DFT results

| Compound | Symmetry | Case | Theory | Result |
|---|---|---|---|---|
| triclinic zinc monoarsenide | P-1 | at 300 K | r²SCAN | median speed (heat carriers along the worst direction) 1.3 km/s; median lifetime (heat carriers along the worst direction) 16 ps |
| Tl2B2Se7 | C2/c | at 300 K | r2SCAN+rVV10 | median speed (heat carriers along the worst direction) 0.92 km/s; median lifetime (heat carriers along the worst direction) 16 ps |
| monoclinic MgO4Ru | P2/c | at 600 K | r²SCAN | median speed (heat carriers along the best direction) 2.7 km/s; median lifetime (heat carriers along the best direction) 2.3 ps |
| orthorhombic P6Si2Sr5 | Pbam | at 600 K | r2SCAN+rVV10 | median speed (heat carriers along the best direction) 1.9 km/s; median lifetime (heat carriers along the best direction) 2.8 ps |